DFT results

gallium niobate (GaNbO<sub>4</sub>) in F-43m; GGA-PBEsol; volume of the unit cell (Z = 4) 598.6 Å³; volume per atom 24.94 Å³
Hf<sub>2</sub>ZrN<sub>2</sub> in C2/m; rev-vdW-DF2; unit cell volume (10 atoms) 141.0 Å³
AuAg<sub>2</sub>Pd in P-6m2; AM05; cell volume V 65.18 Å³; number of formula units Z 1; volume per atom 16.29 Å³
ordered Sn<sub>0.25</sub>Si<sub>0.75</sub> in Imm2; r2SCAN+rVV10; volume of the conventional unit cell 371.4 Å³; number of atoms in the cell 16; volume per atom 23.21 Å³
ScMo2In4 in I4/mmm; HSE; cell volume V 279.1 Å³; number of atoms in the cell 14
Ba<sub>2</sub>Ag<sub>2</sub>CS in P-6m2; GGA-PBEsol; cell volume (6 atoms) 138.8 Å³
PdAg8 in I4/mmm; r²SCAN; volume of the unit cell 305.3 Å³; number of formula units Z 2
GeZrO<sub>3</sub> in R3m; GGA-PBEsol; cell volume (hexagonal axes, Z = 3) 212.7 Å³
C<sub>16</sub>H<sub>19</sub>NO<sub>2</sub>S in P-1; r2SCAN+rVV10; volume of the unit cell 695.0 Å³; number of atoms in the cell 78
MgSc<sub>3</sub>FeCo in I4/mmm; PET-OMat-S (machine-learned potential); unit-cell volume 431.9 Å³; number of formula units Z 4
Si<sub>2</sub>GeC<sub>3</sub> in Cm; GGA-PBEsol; cell volume V (Z = 8) 520.3 Å³
CdZn<sub>3</sub>Te<sub>2</sub>Se<sub>2</sub> in Amm2; LDA; unit cell volume 414.8 Å³; number of formula units Z 2
Mo<sub>2</sub>W<sub>7</sub> in P-3m1; r²SCAN; volume of the conventional unit cell 142.7 Å³; number of atoms in the cell 9
Ba<sub>2</sub>RuZnN in P4/mmm; r2SCAN+rVV10; cell volume V 123.9 Å³; number of atoms in the cell 5
CoNiPtCu<sub>4</sub> in C2/c; GGA-PBEsol; volume of the conventional unit cell 327.4 Å³; number of atoms in the cell 28
AgIn2Sn in Cm; PET-OMAD-S (machine-learned potential); unit cell volume 185.3 Å³; number of formula units Z 2